First-principles data

Formula	Symmetry	Theory	Calculated energy difference ΔE (absorption onset minus band gap) [eV]	Threshold energy for direct absorption of 10 per micrometer [eV]	589 nm absorption coefficient due to k-conserving transitions [per μm]	Maximum theoretical PV efficiency for a 0.5-micrometer-thick absorber (direct absorption only) [%]
Ni₃Ti₃Te₂O₁₆	Cm, #8	r2SCAN+U shifted to the HSE06 gap	0.01	2.67	6.5	28.4